crystal; system; method; remark; result
a-Ga2O3; substitutional lithium impurity at the gallium site; HSE06; "this method missed its lab check; a learned potential made the glass"; site-to-site standard deviation of the vertical transition level (-1 → -2) relative to the valence band maximum 0.34 eV
amorphous In2O3; interstitial N; HSE06; "this method missed its lab check; a learned potential made the glass"; "site-to-site standard deviation of the vertical transition level (0 → +1) relative to the valence band maximum 0.15 eV; site-to-site standard deviation of the vertical transition level (-1 → 0) relative to the valence band maximum 0.26 eV; site-to-site standard deviation of the vertical transition level (-3 → -2) relative to the valence band maximum 0.51 eV"
a-SiO2; substitutional tantalum impurity at the silicon site; HSE06; "this method missed its lab check; a learned potential made the glass; HSE06 spreads holes too much in silica"; "site-to-site standard deviation of the vertical transition level (+1 → 0) relative to the valence band maximum 0.21 eV; site-to-site standard deviation of the vertical transition level (0 → +1) relative to the valence band maximum 0.23 eV; site-to-site standard deviation of the vertical transition level (-1 → 0) relative to the valence band maximum 1.24 eV"
amorphous InGaZnO4; Re on Ga's site; HSE06; "this method missed its lab check; a learned potential made the glass"; "site-to-site standard deviation of the vertical transition level (+2 → +3) relative to the valence band maximum 0.46 eV; site-to-site standard deviation of the vertical transition level (+1 → +2) relative to the valence band maximum 0.43 eV; site-to-site standard deviation of the vertical transition level (0 → +1) relative to the valence band maximum 0.26 eV"
amorphous HfSiO4; interstitial Fe; HSE06; "this method missed its lab check; a learned potential made the glass; often inside a band"; site-to-site standard deviation of the vertical transition level (+2 → +3) relative to the valence band maximum 0.35 eV
a-ZrO2; substitutional arsenic impurity at the zirconium site; HSE06; "this method missed its lab check; a learned potential made the glass"; "site-to-site standard deviation of the vertical transition level (0 → +1) relative to the valence band maximum 0.24 eV; site-to-site standard deviation of the vertical transition level (0 → -1) relative to the valence band maximum 0.25 eV; site-to-site standard deviation of the vertical transition level (-1 → 0) relative to the valence band maximum 0.32 eV"
amorphous ZnSnO3; La on Sn's site; HSE06; "this method missed its lab check; a learned potential made the glass; only 2 of 6 sites gave a value"; site-to-site standard deviation of the vertical transition level (-1 → 0) relative to the valence band maximum 0.10 eV
a-GeO2; substitutional sulfur impurity at the oxygen site; HSE06; "this method missed its lab check; a learned potential made the glass; only 2 of 6 sites gave a value"; site-to-site standard deviation of the vertical transition level (+2 → +1) relative to the valence band maximum 0.24 eV
amorphous HfAl2O5; Ce on Al's site; HSE06; "this method missed its lab check; a learned potential made the glass"; "site-to-site standard deviation of the vertical transition level (+1 → 0) relative to the valence band maximum 0.29 eV; site-to-site standard deviation of the vertical transition level (0 → +1) relative to the valence band maximum 0.37 eV"
a-ZrSiO4; vacancy on the oxygen site; HSE06; "this method missed its lab check; a learned potential made the glass"; "site-to-site standard deviation of the vertical transition level (+1 → +2) relative to the valence band maximum 0.86 eV; site-to-site standard deviation of the vertical transition level (0 → +1) relative to the valence band maximum 0.77 eV; site-to-site standard deviation of the vertical transition level (-1 → 0) relative to the valence band maximum 0.14 eV"
amorphous Si4O5N2; Ir on Si's site; HSE06; "this method missed its lab check in oxides; a learned potential made the glass; HSE06 spreads holes too much in silica"; "site-to-site standard deviation of the vertical transition level (+1 → 0) relative to the valence band maximum 0.45 eV; site-to-site standard deviation of the vertical transition level (0 → -1) relative to the valence band maximum 0.36 eV; site-to-site standard deviation of the vertical transition level (-1 → 0) relative to the valence band maximum 0.54 eV; site-to-site standard deviation of the vertical transition level (-2 → -1) relative to the valence band maximum 0.50 eV"
amorphous Al2O3; Sr on Al's site; HSE06; "this method missed its lab check; a learned potential made the glass"; site-to-site standard deviation of the vertical transition level (0 → -1) relative to the valence band maximum 0.28 eV
amorphous Zr2Al2O7; interstitial O; HSE06; "this method missed its lab check; a learned potential made the glass; only 2 of 6 sites gave a value"; site-to-site standard deviation of the vertical transition level (-1 → 0) relative to the valence band maximum 0.14 eV
a-La2Si2O7; substitutional phosphorus impurity at the silicon site; HSE06; "this method missed its lab check; a learned potential made the glass; only 2 of 6 sites gave a value"; "site-to-site standard deviation of the vertical transition level (0 → +1) relative to the valence band maximum 1.00 eV; site-to-site standard deviation of the vertical transition level (0 → -1) relative to the valence band maximum 0.48 eV"
a-TiO2; cobalt interstitial; HSE06; "this method missed its lab check; a learned potential made the glass"; "site-to-site standard deviation of the vertical transition level (+3 → +2) relative to the valence band maximum 0.15 eV; site-to-site standard deviation of the vertical transition level (+2 → +3) relative to the valence band maximum 0.23 eV; site-to-site standard deviation of the vertical transition level (+1 → +2) relative to the valence band maximum 0.09 eV"
a-Si2N2O; substitutional nickel impurity at the silicon site; HSE06; "this method missed its lab check in oxides; a learned potential made the glass"; "site-to-site standard deviation of the vertical transition level (0 → -1) relative to the valence band maximum 0.95 eV; site-to-site standard deviation of the vertical transition level (-1 → -2) relative to the valence band maximum 0.76 eV; site-to-site standard deviation of the vertical transition level (-2 → -1) relative to the valence band maximum 0.63 eV"
a-HfO2; substitutional sodium impurity at the hafnium site; HSE06; "this method missed its lab check; a learned potential made the glass"; site-to-site standard deviation of the vertical transition level (-2 → -3) relative to the valence band maximum 0.34 eV